r²SCAN+rVV10 with HSE06 band edges predicts that F on Cl's site in CsAgCl2 (Cmcm) (site 4c at 0 0.72 0.25, in the growth that favours it most) has a formation energy with Fermi level at valence band top (charge +1) of -0.54 eV, a formation energy with Fermi level at valence band top (charge 0) of 0.15 eV, a formation energy with Fermi level at valence band top (charge -1) of 3.35 eV and a formation energy with Fermi level at valence band top (charge -2) of 6.17 eV.

hybrid DFT (HSE06) gives monoclinic ZnSnP4O12 (C2/c, #15) a theoretical least direct gap of 5.10 eV, a theoretical band gap with spin-orbit coupling of 4.87 eV and a theoretical least direct gap with spin-orbit coupling of 5.05 eV.

DFT (r2SCAN) gives LiBaGe2 (Pnma) a plasma frequency of 2.88 eV, a rms Fermi velocity of 6.24 ×10⁵ m/s, a resistivity times mean free path of 38.9 ×10⁻¹⁶ Ω m², a lowest plasma frequency of 0.87 eV, a highest plasma frequency of 3.60 eV and a resistivity times mean free path along best axis of 24.0 ×10⁻¹⁶ Ω m².

hybrid DFT (HSE06) gives VCo3 (Pm-3m) a density of states within about 0.2 eV of the Fermi level of 0.296 states/eV per atom and a mean Fermi velocity of 5.112 10⁵ m/s.

DFT (r2SCAN) gives monoclinic BaIrSn (P21/c, #14) an electrons per atom (filled shells, Sn 5p) of 3.1 and a band centre from the Fermi level (filled shells, Sn 5p) of -2.43 eV.

DFT (r2SCAN) predicts that rhombohedral Ba2Sr3Al9 (R-3m, #166) has an electrons per atom (filled shells, Ba 5p) of 5.9, a band centre from the Fermi level (filled shells, Ba 5p) of -13.64 eV, an electrons per atom (filled shells, Al 3p) of 2.5 and a band centre from the Fermi level (filled shells, Al 3p) of -2.28 eV.

DFT (r2SCAN) gives rhombohedral Sc2Fe3Co (R-3m, #166) a volume of 14.5 Å³ per atom.

DFT (r2SCAN) predicts that orthorhombic Th2Ge3 (Fmmm, #69) (spin-paired calculation) has a density of 9.29 g/cm³, a cohesive energy of 5.45 eV/atom and a states at Fermi level of 0.298 per eV per atom.

hybrid DFT (HSE06) predicts that monoclinic Ac2ScInO6 (P21/c, #14) has a theoretical band gap of 5.47 eV.

DFT (r2SCAN) predicts that triclinic NaAg4F7 (P1, #1) has a distance to the next valence band of its spin of 0.03 eV.

DFT (r2SCAN) gives CsBiNb2O7 (Pmc21) (remark: signs depend on the cell's orientation) a Pockels coefficient (r33) of 16.4 pm/V, a Pockels coefficient (r42) of 3.50 pm/V, a Pockels coefficient (r23) of 3.35 pm/V, a Pockels coefficient (r51) of -0.61 pm/V and a Pockels coefficient (r13) of 0.27 pm/V.

DFT (r2SCAN) gives triclinic GeAs2O7 (P-1, #2) a mean phonon frequency (Ge) of 277 cm-1, a mean phonon frequency (As) of 335 cm-1 and a mean phonon frequency (O) of 496 cm-1.

r²SCAN+U predicts that monoclinic Ni5(Se2O5)2(HSeO3)2Cl4 (C2/c, #15) has a mean electron effective mass of 6.10 electron masses.

DFT (r2SCAN) predicts that orthorhombic FrAuGa (Cmce, #64) has a wavelength (dip in reflectance) of 690 nm and a reflectance (dip in reflectance) of 37 %.

HSE06 with spin–orbit coupling predicts that electrons in MgP2 (Cmce) has a Seebeck coefficient at 900 K (doping 1e+18 per cm³) of -490 μV/K, a Seebeck coefficient at 900 K (doping 1e+19 per cm³) of -303 μV/K and a Seebeck coefficient at 900 K (doping 1e+20 per cm³) of -173 μV/K.

hybrid DFT (HSE06) gives SrTi8S16 (P-3m1) a theoretical band gap of 0.00 eV.